DFT results

Q: What does r2SCAN meta-GGA give for benitoite (TiBaSi₃O₉)?
A: The nearest-neighbour bond length d(Si–O) is 1.61 Å, the nearest-neighbour bond length d(Ti–O) is 1.95 Å and the nearest-neighbour bond length d(Ba–O) is 2.77 Å.

Q: What does r2SCAN meta-GGA give for UTiNb2O10 [Fddd]?
A: The nearest-neighbour bond length d(Nb–O) is 1.78 Å, the nearest-neighbour bond length d(U–O) is 1.78 Å and the nearest-neighbour bond length d(Ti–O) is 1.92 Å.